Calculated properties

[LDA] rock salt lithium bromide: conventional cell volume (8 atoms) = 149.7 Å³
[HSE06] Ba2Cu2F2STe (P4mm, #99): conventional cell volume = 169.8 Å³, number of atoms in the cell = 8
[r2SCAN+U+rVV10] spinel Cu2GeO4: conventional cell volume (Z = 4) = 292.6 Å³
[MACE-MPA-0 (machine-learned potential)] Ti2CoN2 (titanium cobalt nitride) (I4/mmm, #139): conventional cell volume = 100.8 Å³, number of formula units Z = 2
[rigid-ion Morse (force field)] Sn3GeO8 (Pmmm): conventional cell volume = 135.8 Å³, number of atoms in the cell = 12
[MACE-MPA-0 (machine-learned potential)] In3Al4P4As3 (R3m): conventional cell volume (hexagonal axes, 42 atoms) = 1012 Å³, volume per atom = 24.10 Å³
[r2SCAN+rVV10] K2O12STi6 (C2/m, #12): conventional cell volume = 1262 Å³, number of atoms in the cell = 84
[PBE] thallium(I) orthoborate (P63/m, #176): conventional cell volume (14 atoms) = 300.7 Å³
[PBEsol] In6NSb2PAs2 (Cm): conventional cell volume (24 atoms) = 648.0 Å³, volume per atom = 27.00 Å³
[PBE] KLaRu2O6 (potassium lanthanum ruthenium oxide) (P4/mmm, #123): conventional cell volume (Z = 1) = 124.0 Å³
[r2SCAN] half-Heusler CoSbZr (F-43m, #216): conventional cell volume (Z = 4) = 223.1 Å³
[B3LYP] NaPbLaBr6 (P3): conventional cell volume (9 atoms) = 281.4 Å³
[HSE06+D3] bismuth(III) sulfide (R-3m, #166): conventional cell volume (hexagonal axes) = 371.4 Å³, number of atoms in the cell = 15, volume per atom = 24.76 Å³
[r2SCAN] AsAu3H3La3Sb2 (R3, #146): conventional cell volume (hexagonal axes) = 730.0 Å³, number of atoms in the cell = 36
[PET-OMat-S (machine-learned potential)] ordered Zr0.5Ti0.5Co (Fm-3m, #225): conventional cell volume (16 atoms) = 237.3 Å³
[MACE-MPA-0 (machine-learned potential)] Pd3Pt2NiSi3 (Pm): conventional cell volume (Z = 1) = 126.1 Å³, volume per atom = 14.01 Å³